When n-type carriers in ordered inverse spinel Zn2SnO4 (P4122) is calculated with HSE06 + spin-orbit coupling, the thermoelectric power (TEP) at 900 K with doping of 1e+18 per cubic centimetre is -464 μV K⁻¹, the thermoelectric power (TEP) at 900 K with doping of 1e+19 per cubic centimetre is -270 μV K⁻¹ and the thermoelectric power (TEP) at 900 K with doping of 1e+20 per cubic centimetre is -105 μV K⁻¹.
We ran HSE06 on a F_i-Ti_Zr pair in monoclinic ZrO2 (P21/c) (remark: Ti_Zr–F_i(+1) can rearrange into a lower defect; Ti_Zr–F_i(+1) is lower with its parts further apart; the host may rearrange around Ti_Zr–F_i(+1); a lower state of Ti_Zr–F_i(+1) may be missing; Ti_Zr–F_i can rearrange into a lower defect) and found that its net magnetic moment of the defect with charge +1 is 2 μ_B.
We ran SevenNet-0+D3(BJ) (machine-learned potential) on C9Cl5N (P-1) and found that its lowest optical phonon frequency at Γ (imaginary shown as negative) is 21.72 cm^-1.
We ran r²SCAN on Nb6CrRh (I4/mmm) and found that its main component V_zz of the EFG tensor at Cr is -5.92 ×10²¹ V/m², its (V_xx − V_yy)/V_zz at the Cr site is 0.00, its Cr quadrupolar coupling magnitude is 21.5 MHz and its frequency of the uppermost Cr NQR line is 10.7 MHz.
When a (101) slab of Sc3CuAl2 (P4/mmm) (9.2 Å film) is calculated with vdW-DF3-opt2, the work function φ is 3.84 eV.
We ran r²SCAN+rVV10 on bcc Ta (110) on top of tetragonal AgAlSe2 (101), lattice match 2 (remark: this method failed a lab check: work of separation) and found that its separation work is 2.24 J/m2.
When Fr2NiH4 (P42/mnm) is calculated with r²SCAN + spin-orbit coupling, the valence-band spin splitting is 0.00 meV, the k-linear spin-splitting coefficient of the valence band is 0.00 eV Å, the SOC-induced conduction-band spin splitting is 0.00 meV and the conduction-band spin-splitting coefficient α is 0.00 eV Å.
We ran PBEsol on SrCa2N2 (C2/m) (compare: mixture) and found that its volume V from the PBE functional revised for solids (PBEsol) is 18.48 A^3/atom and its PBEsol formation enthalpy ΔH_f at 0 K is -0.763 eV per atom.
We ran r²SCAN+rVV10 and r²SCAN on CsSmGeS4 (P212121) and found that its electron polaron coupling constant α is 3.71, its E_b (electron polaron) is 93 meV and its averaged LO-phonon energy E_LO is 24 meV.
When n-type carriers in Ca2MgWN4 (Pmn21) is calculated with r²SCAN + spin-orbit coupling, the thermoelectric power (TEP) at 300 K with doping of 1e+18 per cubic centimetre is -592 μV K⁻¹, the thermoelectric power (TEP) at 300 K with doping of 1e+19 per cubic centimetre is -395 μV K⁻¹, the thermoelectric power (TEP) at 300 K with doping of 1e+20 per cubic centimetre is -211 μV K⁻¹ and the thermoelectric power (TEP) at 300 K with doping of 1e+21 per cubic centimetre is -72 μV K⁻¹.
When V_Cl in Au(SeO3)Cl (P-1) (site 2i at 0.27 0.2 0.43) is calculated with r²SCAN+rVV10 with HSE06 band edges (remark: further charges may be stable), the number of unpaired electrons in the +1 charge state is 0.00 and the number of unpaired electrons in the 0 charge state is 1.
When ScPd6Zn (P4/mmm) is calculated with r²SCAN, the average Bader charge of Sc is 1.66 e, the average Bader charge of Pd is -0.37 e and the average Bader charge of Zn is 0.56 e.
We ran r²SCAN on Sc3RhPtGa3Ge (P-6) and found that its compression modulus is 122 GPa.
We ran HSE06 on RbYVCl6 (P-31c) and found that its maximum absolute local magnetic moment on V (atomic-sphere integration) is 2.51 μ_B.
We ran r²SCAN on VPt2Ag (P4/mmm) and found that its shortest V–Pt bond length is 2.65 Å and its distance between nearest silver atoms is 2.79 Å.
We ran SCAN+rVV10 on Te2As2S (C2/m) and found that its volume per atom is 25.4 A^3/atom.
When Tl2CaInBr5 (Cmc21) is calculated with r²SCAN+rVV10, the main component V_zz of the EFG tensor at Ca is -0.65 ×10²¹ V/m², the (V_xx − V_yy)/V_zz at the Ca site is 0.71, the Ca quadrupolar coupling magnitude is 0.642 MHz, the frequency of the uppermost Ca NQR line is 0.130 MHz, the main component V_zz of the EFG tensor at In is -5.10 ×10²¹ V/m² and the (V_xx − V_yy)/V_zz at the In site is 0.44.
We ran r²SCAN on RbTlPuF6 (P-31c) and found that its μ_Pu is 3.51 μ_B.
In experiments on Li (Im-3m), the Poisson's ratio is 0.36 (bcc, polycrystal, derived from measured elastic moduli), the C11 is 13.5 GPa (bcc, 298 K) and the C12 is 11.4 GPa (single crystal, 298 K, adiabatic). We ran vdW-DF-cx on Li (Im-3m) and found that its Poisson's ratio of a randomly oriented polycrystal is 0.362, its elastic constant C11 is 13.7 GPa, its elastic constant C12 is 12.6 GPa and its elastic constant C13 is 12.6 GPa.
When C8H19AlCl2N2 (P21) is calculated with r²SCAN+rVV10 shifted to the HSE06 gap, the refractive index at 589 nm nearly parallel to a* is 1.60, the n (E ∥ b, λ = 589 nm) is 1.61 and the refractive index n for 589 nm light polarised at 7° to the c axis is 1.62.
We ran r²SCAN on PtAg5 (P4/mmm) and found that its volume per atom is 16.9 A^3/atom.
We ran PBEsol on PtPd2 (P-3m1) (remark: without LO-TO splitting) and found that its maximum zone-center phonon frequency (no LO-TO splitting) is 208 cm^-1.
We ran r²SCAN on Sc3NiIr2 (Cmmm) and found that its bandgap calculated with spin–orbit coupling (SOC) is 0.00 eV.
When Sr3MnTi2O9 (P-3m1) is calculated with r²SCAN+U, the linear strain along a (%) per 1% increase in volume is 0.33 and the Δc/c_0 in percent at a ΔV/V_0 of 1% is 0.33.
We ran r²SCAN on an isolated Nb impurity in Ni2Ta9S6 (P-62m) (remark: it replaces Ta) and found that its enthalpy of dissolution per solute atom at saturation is 0.01 eV and its misfit volume ΔV is 0.4 Å³ per solute atom.
We ran r²SCAN on Nb2CoRh (P4/mmm) and found that its average volume of niobium atoms by Bader partitioning is 14.0 Å^3, its average volume of cobalt atoms by Bader partitioning is 14.3 Å^3 and its average volume of rhodium atoms by Bader partitioning is 17.8 Å^3.
We ran r²SCAN+rVV10 on C22H14BrN3 (Cc) and found that its average volume of carbon atoms by Bader partitioning is 10.2 Å^3, its average volume of hydrogen atoms by Bader partitioning is 6.1 Å^3, its average volume of nitrogen atoms by Bader partitioning is 20.0 Å^3 and its average volume of bromine atoms by Bader partitioning is 36.0 Å^3.
When FeP3O9 (Cc) is calculated with r²SCAN+U, the average Bader charge of Fe is 2.12 e, the average Bader charge of P is 3.90 e and the average Bader charge of O is -1.54 e.
We ran r²SCAN+rVV10 on hexagonal Zr (0001) on top of cubic C (111) and found that its shortest film–substrate distance is 2.24 Å.
We ran r²SCAN with HSE06 band edges on Sr on Ca's site in Sr2CaWO6 (I4/m) (in the growth that favours it most) (remark: The perfect crystal gains by a distortion that a defect or a carrier set off in another calculation, so it is probably unstable at 0 K, and these numbers are for the undistorted form) and found that its energy of defect formation with the Fermi level at the gap centre is 0.34 eV.
When ordered Mg0.25Zn0.75Ag (Pmm2) is calculated with r²SCAN, the calculated electronic band gap is 0.00 eV.
When ordered BaPdSe1.5S0.5 (Pm) is calculated with r²SCAN (remark: doubtful), the hole effective mass (harmonic mean over directions) is 1.539 mₑ.